DFT results

crystal & symmetry & theory & net spin magnetization [T] \\
\hline
orthorhombic Ni5PtAl2 & Pbam, orthorhombic & r²SCAN + SOC & 0.22 \\
orthorhombic Co3Ni2Rh & Fddd, orthorhombic & r²SCAN + SOC & 1.37 \\
tetragonal MgFe2Rh3 & P4/mmm, tetragonal & r²SCAN + SOC & 1.28 \\
orthorhombic LaCo5P2 & Immm, orthorhombic & r²SCAN + SOC & 0.26 \\